Q: What does r2SCAN meta-GGA give for trigonal CaPr₂Cu₄P₄ (P-3m1, no. 164)?
A: The formation energy from the elements is -0.95 eV/atom.

Task: estimate the RPA@PBEsol result for tetragonal Mn₄Fe₃Ni (I4/mmm, no. 139) (remark: doubtful: it includes the strain energy of another functional's geometry).
Answer: formation energy from the elements 0.13 eV/atom